First-principles data

Task: estimate the PET-MAD, harmonic (on a structure that the potential relaxed and DFT didn't) result for NaCuSe (P4/nmm) (element: Cu).
Answer: upper-to-lower edge frequency ratio of the lowest phonon band gap (machine-learning potential, 1 if no gap) 1, zero-point vibrational energy (ZPVE) from a machine-learning interatomic potential 23.7 meV/atom, harmonic lattice entropy at 298 K from ML force field phonons 119.7 J/(mol K), lattice specific heat C_v at 298 K (harmonic phonons, ML potential) 72.3 J/(mol K), Cu-projected average phonon frequency ⟨ω⟩ (ML potential) 91 cm⁻¹ and rms displacement of Cu along one axis at 298 K from a machine-learned potential 0.150 Å

In the lab, BiI (C2/m) shows a standard entropy of 29.5 cal/(mol K) (298 K).
Q: What does PET-MAD, harmonic (on a structure that the potential relaxed and DFT didn't) give for BiI (P21/m)?
A: The upper-to-lower edge frequency ratio of the lowest phonon band gap (machine-learning potential, 1 if no gap) is 1, the zero-point vibrational energy (ZPVE) from a machine-learning interatomic potential is 12.8 meV/atom, the harmonic lattice entropy at 298 K from ML force field phonons is 113.4 J/(mol K) and the lattice specific heat C_v at 298 K (harmonic phonons, ML potential) is 49.4 J/(mol K).

Task: estimate the PET-MAD, harmonic, on a structure that the potential relaxed and DFT didn't result for NaLa2PS2 (P63/mmc) (element: Na).
Answer: upper-to-lower edge frequency ratio of the lowest phonon band gap (machine-learning potential, 1 if no gap) 1, zero-point vibrational energy (ZPVE) from a machine-learning interatomic potential 28.7 meV/atom, harmonic lattice entropy at 298 K from ML force field phonons 210.6 J/(mol K), Na-projected average phonon frequency ⟨ω⟩ (ML potential) 122 cm⁻¹ and mean force constant ⟨F⟩ of sodium calculated with a machine-learning interatomic potential 21 N/m

Q: What does a learned potential, harmonic, on a structure that the potential relaxed and DFT didn't give for tetragonal PdPtAuH (I4mm) (element: H)?
A: The upper-to-lower edge frequency ratio of the lowest phonon band gap (machine-learning potential, 1 if no gap) is 1.15, the zero-point vibrational energy (ZPVE) from a machine-learning interatomic potential is 46.7 meV/atom, the harmonic lattice entropy at 298 K from ML force field phonons is 133.6 J/(mol K), the H-projected average phonon frequency ⟨ω⟩ (ML potential) is 653 cm⁻¹ and the rms displacement of H along one axis at 298 K from a machine-learned potential is 0.223 Å.

When CdSnP2 (I-42d) is measured, the standard entropy is 150.7 J/(mol K).
Q: What does PET-MAD, harmonic, on a structure that the potential relaxed and DFT didn't give for chalcopyrite CdSnP₂?
A: The upper-to-lower edge frequency ratio of the lowest phonon band gap (machine-learning potential, 1 if no gap) is 1.53, the zero-point vibrational energy (ZPVE) from a machine-learning interatomic potential is 35.9 meV/atom and the harmonic lattice entropy at 298 K from ML force field phonons is 134.0 J/(mol K).

Q: What does PET-OMAD, harmonic (on a structure that the potential relaxed and DFT didn't) give for tetragonal BeZnSn₂As₄ (I-4)?
A: The upper-to-lower edge frequency ratio of the lowest phonon band gap (machine-learning potential, 1 if no gap) is 1.88, the zero-point vibrational energy (ZPVE) from a machine-learning interatomic potential is 35.7 meV/atom, the harmonic lattice entropy at 298 K from ML force field phonons is 268.8 J/(mol K) and the lattice specific heat C_v at 298 K (harmonic phonons, ML potential) is 181.6 J/(mol K).

Task: estimate the a learned potential, harmonic, on a structure that the potential relaxed and DFT didn't result for hexagonal CsTc₃Te₃ (P6₃/m).
Answer: upper-to-lower edge frequency ratio of the lowest phonon band gap (machine-learning potential, 1 if no gap) 1.14, zero-point vibrational energy (ZPVE) from a machine-learning interatomic potential 25.8 meV/atom and harmonic lattice entropy at 298 K from ML force field phonons 274.4 J/(mol K)

Q: What does a learned potential, harmonic, on a structure that the potential relaxed and DFT didn't give for orthorhombic YNi₂Pt₃ (Imma) (element: Y)?
A: The upper-to-lower edge frequency ratio of the lowest phonon band gap (machine-learning potential, 1 if no gap) is 1.14, the zero-point vibrational energy (ZPVE) from a machine-learning interatomic potential is 27.6 meV/atom, the harmonic lattice entropy at 298 K from ML force field phonons is 225.0 J/(mol K), the Y-projected average phonon frequency ⟨ω⟩ (ML potential) is 107 cm⁻¹ and the rms displacement of Y along one axis at 298 K from a machine-learned potential is 0.096 Å.

Task: estimate the a learned potential, harmonic, on a structure that the potential relaxed and DFT didn't result for BaSr2As2 (P-3m1) (element: Sr).
Answer: upper-to-lower edge frequency ratio of the lowest phonon band gap (machine-learning potential, 1 if no gap) 1, zero-point vibrational energy (ZPVE) from a machine-learning interatomic potential 20.2 meV/atom, harmonic lattice entropy at 298 K from ML force field phonons 219.0 J/(mol K), Sr-projected average phonon frequency ⟨ω⟩ (ML potential) 113 cm⁻¹ and rms displacement of Sr along one axis at 298 K from a machine-learned potential 0.118 Å

When CaSO4 (Cmcm) is measured, the standard entropy is 106.5 J/(mol K) (298 K, anhydrous).
Q: What does a learned potential, harmonic, on a structure that the potential relaxed and DFT didn't give for tetragonal CaSO₄ (I4₁/amd)?
A: The upper-to-lower edge frequency ratio of the lowest phonon band gap (machine-learning potential, 1 if no gap) is 1.13, the zero-point vibrational energy (ZPVE) from a machine-learning interatomic potential is 94.6 meV/atom and the harmonic lattice entropy at 298 K from ML force field phonons is 98.4 J/(mol K).

Task: estimate the PET-MAD, harmonic, on a structure that the potential relaxed and DFT didn't result for tetragonal HfHgBi (P4/nmm).
Answer: upper-to-lower edge frequency ratio of the lowest phonon band gap (machine-learning potential, 1 if no gap) 1, zero-point vibrational energy (ZPVE) from a machine-learning interatomic potential 14.8 meV/atom and harmonic lattice entropy at 298 K from ML force field phonons 153.3 J/(mol K)

Q: What does a learned potential, harmonic, on a structure that the potential relaxed and DFT didn't give for tetragonal Pb₅Bi₂O₄F₈ (I4/mmm)?
A: The upper-to-lower edge frequency ratio of the lowest phonon band gap (machine-learning potential, 1 if no gap) is 1, the zero-point vibrational energy (ZPVE) from a machine-learning interatomic potential is 34.9 meV/atom and the harmonic lattice entropy at 298 K from ML force field phonons is 646 J/(mol K).

Task: estimate the a learned potential, harmonic, on a structure that the potential relaxed and DFT didn't result for rhombohedral Y₂BP₇O₂₂ (R3c).
Answer: upper-to-lower edge frequency ratio of the lowest phonon band gap (machine-learning potential, 1 if no gap) 1.03, zero-point vibrational energy (ZPVE) from a machine-learning interatomic potential 103.2 meV/atom and harmonic lattice entropy at 298 K from ML force field phonons 512 J/(mol K)

Task: estimate the PET-MAD, harmonic, on a structure that the potential relaxed and DFT didn't result for tetragonal KNi₄Be₂As₂ (P4/mmm).
Answer: upper-to-lower edge frequency ratio of the lowest phonon band gap (machine-learning potential, 1 if no gap) 1.48, zero-point vibrational energy (ZPVE) from a machine-learning interatomic potential 44.4 meV/atom and harmonic lattice entropy at 298 K from ML force field phonons 247.5 J/(mol K)

Task: estimate the a learned potential, harmonic, on a structure that the potential relaxed and DFT didn't result for CsPbBr3 (Pnma).
Answer: upper-to-lower edge frequency ratio of the lowest phonon band gap (machine-learning potential, 1 if no gap) 1, zero-point vibrational energy (ZPVE) from a machine-learning interatomic potential 13.2 meV/atom and harmonic lattice entropy at 298 K from ML force field phonons 281.0 J/(mol K)

Q: What does PET-OMAD, harmonic (on a structure that the potential relaxed and DFT didn't) give for Na2CuSb (Cmcm) (element: Cu)?
A: The upper-to-lower edge frequency ratio of the lowest phonon band gap (machine-learning potential, 1 if no gap) is 1.09, the zero-point vibrational energy (ZPVE) from a machine-learning interatomic potential is 22.7 meV/atom, the harmonic lattice entropy at 298 K from ML force field phonons is 165.6 J/(mol K), the lattice specific heat C_v at 298 K (harmonic phonons, ML potential) is 96.4 J/(mol K), the Cu-projected average phonon frequency ⟨ω⟩ (ML potential) is 111 cm⁻¹ and the rms displacement of Cu along one axis at 298 K from a machine-learned potential is 0.155 Å.